{"compound": "LiErSn", "space_group": "P6_3mc", "method": "DFT-r2SCAN", "(ρλ)_max (worst transport axis) [×10⁻¹⁶ Ω m²]": 67.6}
{"compound": "LaLiO2", "space_group": "P63/mmc", "method": "DFT-PBEsol", "lowest optical-branch frequency at the BZ center (negative for an imaginary mode) [1/cm]": 20.65, "mean high-frequency relative permittivity": 3.605, "static refractive index n(0) averaged over directions": 1.899, "signed birefringence (nε − nω)": -0.277}
{"compound": "MgFe2Cr3O8", "space_group": "Cm", "method": "r2SCAN+U", "largest local spin moment inside an integration sphere [μB]": 3.99}
{"compound": "PuOBr", "space_group": "P4/nmm", "method": "DFT-r2SCAN", "bulk-to-shear modulus ratio": 1.29, "longitudinal wave velocity [km s⁻¹]": 2.62, "transverse sound velocity [km s⁻¹]": 1.62, "average sound velocity [km s⁻¹]": 1.79, "Debye temp. [K]": 190, "theoretical minimum κL [W/m-K]": 0.42}
{"compound": "GeSiC", "space_group": "I4_1md", "system": "(110) surface plane, 14.2 Å thick film", "method": "DFT-r2SCAN", "E_surf [J/m^2]": 1.43}
{"compound": "MnPt5Zn4", "space_group": "P4/mmm", "method": "DFT-r2SCAN", "n(Mn 3d) per atom summed over filled states": 5.5, "normalized first moment of the occupied Mn 3d projected density of states about EF [eV]": -3.25, "n(Pt 5d) per atom summed over filled states": 9.3, "normalized first moment of the occupied Pt 5d projected density of states about EF [eV]": -3.40, "n(Zn 3d) per atom summed over filled states": 10, "normalized first moment of the occupied Zn 3d projected density of states about EF [eV]": -7.39}
{"compound": "SnB4S7", "space_group": "Pmn21", "method": "DFT-r2SCAN", "remark": "signs depend on the cell's orientation", "d15 [pC/N]": 1.0, "d24 [pC/N]": 6.3, "d31 [pC/N]": 1.5, "d32 [pC/N]": 1.1, "d33 [pC/N]": 3.0}
{"compound": "RbTaV2O8", "space_group": "Pnma", "method": "DFT-r2SCAN", "volume [Å^3/atom]": 15.8}
{"compound": "SrAg2SnSi", "space_group": "I4mm", "method": "DFT-r2SCAN", "distance between the nearest silver and silicon atoms [Å]": 2.60, "distance between the nearest tin and silicon atoms [Å]": 2.60, "distance between the nearest strontium and silver atoms [Å]": 3.44}
{"compound": "AuGe", "space_group": "P6_3/mmc", "method": "DFT-r2SCAN", "average Bader charge of Au [e]": -0.46, "average Bader charge of Ge [e]": 0.46}
{"compound": "MnTeS", "space_group": "F-43m", "method": "DFT-r2SCAN", "energy above the hull (EAH) [meV/atom]": 139, "E_coh [eV atom⁻¹]": 3.43, "crystallographic density Dx [g/cc]": 5.13, "ΔHf (incl. SOC) [eV atom⁻¹]": -0.610}
{"compound": "Cd2Sb2O7", "space_group": "C2/m", "method": "DFT-HSE06", "calculated Eg (direct) [eV]": 3.35, "crystallographic density Dx [g/cc]": 5.57, "decomposition energy ΔEd (compound minus competing phases) [meV/atom]": 140}
{"compound": "Ca8RhIn2", "space_group": "C2/m", "method": "DFT-r2SCAN", "remark": "metallic, and in good metals electrons carry most of the heat", "bulk-to-shear modulus ratio": 2.08, "longitudinal wave velocity [km s⁻¹]": 3.89, "transverse sound velocity [km s⁻¹]": 2.11, "average sound velocity [km s⁻¹]": 2.35, "Debye temp. [K]": 222, "theoretical minimum κL [W/m-K]": 0.45}
{"compound": "ZnAl2SeS3", "space_group": "P1", "system": "(1-10) surface plane, half a layer of AlSeS termination above ZnAlS2, from the bulk band edges", "method": "DFT-HSE06", "conduction band minimum below the vacuum level [eV]": 3.74}
{"compound": "NbCo2Zn", "space_group": "Fm-3m", "method": "DFT-r2SCAN", "volume [Å^3/atom]": 13.0}
{"compound": "ZnInAlSe4", "space_group": "I-4", "method": "r2SCAN+rVV10", "band-gap shift per unit pressure [meV/GPa]": 30.7, "calculated dE_g/d ln V [eV]": -1.33, "calculated volume deformation potential of the minimum direct band gap [eV]": -1.33, "modulus of hydrostatic compression [GPa]": 43.4}
{"compound": "Al3BP3As", "space_group": "Pmm2", "system": "+0.5% biaxial strain in the (001) plane", "method": "DFT-PBEsol", "lowest optical-branch frequency at the BZ center (negative for an imaginary mode) [1/cm]": 87.38, "directionally averaged lattice thermal conductivity κL at room temperature [W/m-K]": 29.07, "directionally averaged lattice thermal conductivity at room temperature without isotope scattering [W/m-K]": 29.17}
{"compound": "La2ZnSnO6", "space_group": "P21/c", "method": "DFT-r2SCAN", "volume [Å^3/atom]": 13.1}
{"compound": "Nb2CuC", "space_group": "P6_3/mmc", "system": "(11-20) surface plane, 4.7 Å thick film", "method": "N12", "DOS within ~0.2 eV of EF [states/eV per atom]": 0.832}
{"compound": "Cr(BF4)2", "space_group": "C2/m", "method": "DFT-HSE06", "size of the largest magnetic moment inside any chromium atomic sphere [μB]": 3.17}
{"compound": "cubic Ag(110) on top of cubic BAs(110)", "method": "r2SCAN+rVV10", "remark": "this method failed a lab check: work of separation", "ideal work of separation (W_sep) [J/m^2]": 1.26}
{"compound": "Ti4Ni15Cu", "space_group": "P4/mmm", "method": "DFT-r2SCAN", "N_3d(EF) of Ti in states/(eV·Ti atom)": 0.17, "N_3d(EF) of Ni in states/(eV·Ni atom)": 0.32, "N_3d(EF) of Cu in states/(eV·Cu atom)": 0.34}
{"compound": "RbKLi2Cd2Te4", "space_group": "C222", "method": "DFT-HSE06", "polycrystalline shear wave velocity [km s⁻¹]": 1.334, "Debye temperature from elastic constants [K]": 139.6}
{"compound": "Ir1−xCux (x = 0.254)", "space_group": "Fm-3m", "system": "random solid solution", "method": "DFT-r2SCAN", "average NN distance d(Ir–Ir) [Å]": 2.69, "average Ir–Cu nearest-neighbor distance [Å]": 2.69, "average NN distance d(Cu–Cu) [Å]": 2.65}
{"compound": "KPO2F2", "space_group": "Pnma", "system": "holes", "method": "r2SCAN with spin–orbit coupling", "remark": "The holes are so heavy that they may hop rather than move in bands, which the calculation assumes", "thermoelectric power (TEP) at room temperature with doping of 1e+18 per cubic centimetre [μV K⁻¹]": 768, "thermoelectric power (TEP) at room temperature with doping of 1e+19 per cubic centimetre [μV K⁻¹]": 569, "thermoelectric power (TEP) at room temperature with doping of 1e+20 per cubic centimetre [μV K⁻¹]": 371, "thermoelectric power (TEP) at room temperature with doping of 1e+21 per cubic centimetre [μV K⁻¹]": 171}
{"compound": "h-BN", "space_group": "P63/mmc", "system": "Al on B's site, in the growth that favours it most", "method": "r2SCAN+rVV10 with HSE06 band edges", "remark": "further charges may be stable", "charge-state +1 formation energy (EF at the VB maximum) [eV]": 2.36, "charge-state 0 formation energy (EF at the VB maximum) [eV]": 2.95, "charge-state -1 formation energy (EF at the VB maximum) [eV]": 7.94, "charge-state -2 formation energy (EF at the VB maximum) [eV]": 12.93}
{"compound": "PtGa2/N-terminated diamond(111)", "method": "r2SCAN with HSE06 band edges", "remark": "this method failed its lab check", "barrier height ΦBn [eV]": 0.82, "barrier height ΦBp [eV]": 4.48}
{"compound": "YCr(BO3)2", "space_group": "R-3", "method": "r2SCAN+U, from the elastic constants", "longitudinal elastic wave velocity of the polycrystalline aggregate [km s⁻¹]": 8.17, "vt (polycrystal) [km s⁻¹]": 4.31, "elastic Debye temperature [K]": 646}
{"compound": "Cu7V6O19", "space_group": "P-1", "method": "r2SCAN+U", "C11 [GPa]": 196, "C12 [GPa]": 123, "C13 [GPa]": 127, "C22 [GPa]": 202, "C23 [GPa]": 126, "C33 [GPa]": 211}
{"compound": "LiSc2HfO2N2", "space_group": "Pmmm", "method": "DFT-r2SCAN", "lowest plasma energy ħω_p over all polarisations [eV]": 4.45, "ratio of the second-largest to the largest principal plasma energy": 0.97, "flat-surface solar absorptance [%]": 46, "luminous transmittance in daylight (10 nm film) [%]": 92, "plasmonic quality factor −ε1/ε2 at 633 nm": 0.41, "reflectivity at 633 nm [%]": 32}
{"compound": "C28H20Br2HgN8O2", "space_group": "P-1", "system": "substitutional F impurity at the O site", "method": "DFT-HSE06", "remark": "further charges may be stable", "charge-state transition level (1+/0) referenced to the VBM [eV]": 0.93, "donor ionization energy (1+/0) [eV]": 1.57}
{"compound": "Na2PtF6", "space_group": "P321", "method": "DFT-r2SCAN", "largest electro-optic tensor element rij [pm/V]": 0.70, "(n³r)_max [pm/V]": 2.20, "maximum electro-optic figure of merit n³r/ε (ε along the field) [pm/V]": 0.50}